Simulation summary

## Pb2HgCl4 (C2/m)
DFT (r2SCAN) results
average distance from Cl to its 3 nearest neighbors: 2.933 Å